{"formula": "CuAlGeS4", "sg": "I-4", "xc": "r²SCAN", "remark": "signs depend on the cell's orientation", "ionic contribution to the electro-optic coefficient r63 [pm/V]": -1.00, "ionic contribution to the electro-optic coefficient r41 [pm/V]": -0.68, "ionic contribution to the electro-optic coefficient r13 [pm/V]": 0.03, "ionic contribution to the electro-optic coefficient r51 [pm/V]": 0.27}
{"formula": "HgZn2Te3", "sg": "Cc", "xc": "r²SCAN and r²SCAN+rVV10", "remark": "signs depend on the cell's orientation", "ionic contribution to the electro-optic coefficient r33 [pm/V]": -2.26, "ionic contribution to the electro-optic coefficient r21 [pm/V]": -1.51, "ionic contribution to the electro-optic coefficient r62 [pm/V]": -1.06, "ionic contribution to the electro-optic coefficient r11 [pm/V]": 0.78, "ionic contribution to the electro-optic coefficient r23 [pm/V]": 1.36, "ionic contribution to the electro-optic coefficient r51 [pm/V]": 0.95}
{"formula": "RbSbB2O6", "sg": "Cc", "xc": "r²SCAN", "remark": "signs depend on the cell's orientation", "ionic contribution to the electro-optic coefficient r11 [pm/V]": 0.41, "ionic contribution to the electro-optic coefficient r23 [pm/V]": 0.22, "ionic contribution to the electro-optic coefficient r13 [pm/V]": -0.32, "ionic contribution to the electro-optic coefficient r31 [pm/V]": -0.44, "ionic contribution to the electro-optic coefficient r42 [pm/V]": 0.06, "ionic contribution to the electro-optic coefficient r51 [pm/V]": -0.20}
{"formula": "KZnSb", "sg": "P-6m2", "xc": "r²SCAN and r²SCAN+rVV10", "remark": "signs depend on the cell's orientation", "ionic contribution to the electro-optic coefficient r22 [pm/V]": 0.76}